Simulation summary

ZnRuCo2N (P4/mmm, tetragonal) / r2SCAN / field gradient Vzz (N) -0.70 ×10²¹ V/m² / field gradient's asymmetry (N) 0.00 / quadrupole coupling size (N) 0.346 MHz / highest NQR line (N) 0.260 MHz
CuLaTe2 (P21/c, monoclinic), neutral Cu vacancy defect / r2SCAN+rVV10 / change of the net moment by a vacancy 0.00 μB
YCu2Au4Al (R-3m) / r2SCAN / nearest neighbours (Au–Al) 2.59 Å / nearest neighbours (Cu–Au) 2.63 Å / nearest neighbours (Y–Au) 2.99 Å
MgIn2Te2Se2 (C2) / r2SCAN with spin–orbit coupling / undoped Seebeck coefficient with scattering by density of states (900 K) -782 μV/K
chalcopyrite GaAgTe2, substitutional Si impurity at the Ga site, at the allowed chemical potentials that minimize its formation energy / r2SCAN+rVV10 with HSE06 band edges (remark: further charges may be stable) / formation energy with Fermi level at valence band top (charge +1) 0.00 eV / formation energy with Fermi level at valence band top (charge 0) 1.18 eV / formation energy with Fermi level at valence band top (charge -1) 2.24 eV
alpha-Al2O3 (R-3c, rhombohedral), O vacancy defect complexed with a substitutional La impurity at the Al site / r2SCAN / transition level above valence band (+2/+1) 3.35 eV / transition level above valence band (+1/0) 4.01 eV / transition level above valence band (0/-1) 6.12 eV / transition level above valence band (-1/-2) 7.19 eV
spinel Ge3N4, N interstitial, in equilibrium with the host's decomposition products / r2SCAN with HSE06 band edges (remark: further charges may be stable) / formation energy with Fermi level in mid gap 5.40 eV
SnV4Nb (F-43m, cubic) / r2SCAN / log moment slope with log volume 0.78 / hydrostatic bulk modulus 171 GPa
BiCdAs (I212121, orthorhombic), (211) face / r2SCAN+rVV10 / surface energy 0.55 J/m2
Zn4FeMn (P4/mmm, tetragonal) / r2SCAN (remark: metallic, and in good metals electrons carry most of the heat) / bulk over shear modulus 2.55 / longitudinal sound speed 4.43 km/s / transverse sound speed 2.25 km/s / mean sound speed 2.52 km/s / Debye temperature 315 K / minimum lattice thermal conductivity 0.87 W/(m K)
NpFe2Ge2 (C2/m) / r2SCAN / electrons per atom (filled shells, Ge 4s) 1.3 / band centre from the Fermi level (filled shells, Ge 4s) -9.24 eV / electrons per atom (filled shells, Ge 4p) 3.0 / band centre from the Fermi level (filled shells, Ge 4p) -3.30 eV
Hf2Si2TeS (P4mm, tetragonal) / LAK (remark: doubtful: it includes the strain energy of another functional's geometry) / energy of mixing from HfSiS and HfSiTe in the P4/nmm structure 32.32 meV/atom